Tl2CeAs2O6 [C2/m] by r2SCAN+rVV10 -> unit cell volume (Z = 2) 378.8 Å³, volume per atom 17.22 Å³
SrYPt2Zn2 [P-3m1] by HSE06 -> unit cell volume (6 atoms) 133.6 Å³, volume per atom 22.26 Å³
Cs2CoSeSF [Cm, monoclinic] by HSE06 -> unit cell volume 279.1 Å³, number of formula units Z 2
W4Ag [I4/mmm] by EAM (force field) -> unit cell volume 163.9 Å³, number of formula units Z 2
Zr3S2Se4 [P-3m1] by rVV10 -> unit cell volume (9 atoms) 225.1 Å³
CuSc3O5 [P21/m] by r2SCAN -> unit cell volume 438.8 Å³, number of atoms in the cell 36, volume per atom 12.19 Å³
VAl4 [Im-3m, cubic] by LDA -> unit cell volume 190.3 Å³, number of atoms in the cell 10, volume per atom 19.03 Å³
rhombohedral barium cerium oxide by r2SCANh -> unit cell volume (hexagonal axes, 30 atoms) 510.9 Å³
LiRuGa2 [Fm-3m] by r2SCAN -> unit cell volume 216.2 Å³, number of formula units Z 4
ZnPtF6 [R-3m, rhombohedral] by PBEsol (remark: doubtful) -> unit cell volume (hexagonal axes, 24 atoms) 422.8 Å³
Na2ScPuO6 [R-3, rhombohedral] by r2SCAN+U -> unit cell volume (hexagonal axes, Z = 3) 380.4 Å³, volume per atom 12.68 Å³
Ta3CrMo2 [P4/mmm, tetragonal] by MS-B86bl -> unit cell volume 95.14 Å³, number of atoms in the cell 6, volume per atom 15.86 Å³